DFT results

Task: estimate the r2SCAN-L result for Ba2CaWO6 in C2/m.
Answer: unit cell volume 297.8 Å³ and number of formula units Z 2